First-principles data

- monoclinic WTiSi<sub>4</sub> [No. 12]: BLYP cell volume V 177.9 Å³, number of formula units Z 2
- monoclinic TaAu<sub>4</sub> [No. 12]: r²SCAN cell volume V 173.0 Å³, number of atoms in the cell 10
- TiW3P4 [P-6m2]: r²SCAN cell volume V 116.7 Å³, number of formula units Z 1
- monoclinic BaSrTiSe<sub>4</sub> [No. 11]: PBEsol cell volume V 405.6 Å³, number of formula units Z 2
- orthorhombic ZrO<sub>2</sub> [No. 62]: PBE cell volume V (Z = 4) 257.9 Å³, volume per atom 21.50 Å³
- orthorhombic Ta<sub>3</sub>WSi<sub>2</sub> [No. 42]: HSE06 cell volume V (24 atoms) 373.6 Å³
- NaN3 [C2/m]: PET-OMat-S (machine-learned potential) cell volume V 120.9 Å³, number of formula units Z 2, volume per atom 15.11 Å³
- TiW3C2N2 [P3m1]: PBEsol cell volume V 80.76 Å³, number of atoms in the cell 8
- Cs2NaInCl6 [Fm-3m]: optB88-vdW cell volume V 1178 Å³, number of formula units Z 4, volume per atom 29.45 Å³
- tetragonal Hf<sub>3</sub>Si<sub>2</sub> [No. 127]: PET-MAD-S 1.6 (machine-learned potential) cell volume V 179.5 Å³, number of formula units Z 2
- orthorhombic BaCoF<sub>4</sub> [No. 36]: revPBE+D3 cell volume V 373.4 Å³, number of atoms in the cell 24, volume per atom 15.56 Å³
- orthorhombic LiCuPuSe<sub>3</sub> [No. 63]: r²SCAN cell volume V (24 atoms) 551.3 Å³
- trigonal In<sub>2</sub>AlN<sub>3</sub> [No. 164]: PET-MAD-S 1.6 (machine-learned potential) cell volume V (6 atoms) 66.72 Å³
- orthorhombic Ta<sub>4</sub>CoNi [No. 22]: r²SCAN cell volume V (24 atoms) 369.6 Å³, volume per atom 15.40 Å³
- Rb2HgF6 [Fm-3m]: MS-PBEl cell volume V (36 atoms) 744.4 Å³
- YScB4 [P6/mmm]: r²SCAN cell volume V 66.36 Å³, number of atoms in the cell 6, volume per atom 11.06 Å³